Simulation summary

## Ag3BaIn(100) surface (space group I4mm), 5.0 Å thin film
r²SCAN+SOC results
remark: doubtful: it includes the strain energy of another functional's geometry
specific surface energy: 0.65 J/m2

## ordered CuTe0.5S1.5 (space group Cc)
DFT (r2SCAN) results
dNN(Cu–S): 2.27 Å
dNN(Te–S): 2.39 Å